## BeF2 (beryllium fluoride) [I-42d]
diffusion Monte Carlo on cohesion (with LDA's fixed nodes, against r2SCAN) results
change in cohesive energy on going from DFT to diffusion QMC: -0.06 eV/atom

## Ca12Be17O29 [F-43m]
diffusion Monte Carlo on cohesion (with LDA's fixed nodes, against r2SCAN) results
change in cohesive energy on going from DFT to diffusion QMC: -0.20 eV/atom

## Li6O(AsO4)Br [F-43m]
diffusion Monte Carlo on cohesion (with LDA's fixed nodes, against r2SCAN) results
change in cohesive energy on going from DFT to diffusion QMC: 0.06 eV/atom